orthorhombic Nb2Co3Rh3 (Pmmm, #47) | r²SCAN | mean-field transition temperature T_MF: 543 K | Curie-Weiss temperature θ_CW: 519 K | bandwidth of the spin-wave dispersion: 480 meV
orthorhombic Cs2FeSe2 (Ibam, #72) | r2SCAN+rVV10 | mean-field transition temperature T_MF: 966 K | Curie-Weiss temperature θ_CW: 966 K | bandwidth of the spin-wave dispersion: 189 meV
orthorhombic MnAlGe (Pnma, #62) | r²SCAN | mean-field transition temperature T_MF: 1180 K | bandwidth of the spin-wave dispersion: 482 meV | maximum magnon velocity: 70 km s⁻¹
monoclinic Ga4NbO8 (C2/m, #12) | r²SCAN | mean-field transition temperature T_MF: 149 K | Curie-Weiss temperature θ_CW: -146 K | bandwidth of the spin-wave dispersion: 195 meV | maximum magnon velocity: 88 km s⁻¹
KTlFe2Cl8 (C2/m) | r2SCAN+U+rVV10 | mean-field transition temperature T_MF: 12 K | Curie-Weiss temperature θ_CW: -5.8 K
trigonal Bi4VTe7 (P-3m1, #164) | r2SCAN+rVV10 | mean-field transition temperature T_MF: 181 K | Curie-Weiss temperature θ_CW: 181 K | bandwidth of the spin-wave dispersion: 47 meV
trigonal BaMnIrO6 (P312, #149) | r²SCAN | mean-field transition temperature T_MF: 570 K | Curie-Weiss temperature θ_CW: -634 K | bandwidth of the spin-wave dispersion: 112 meV | maximum magnon velocity: 35 km s⁻¹ | velocity of the slowest spin waves: 9.2 km s⁻¹
RbGdMgSe3 (Cmcm) | r2SCAN+rVV10 | mean-field transition temperature T_MF: 10 K | Curie-Weiss temperature θ_CW: -10 K | bandwidth of the spin-wave dispersion: 0.75 meV | maximum magnon velocity: 0.43 km s⁻¹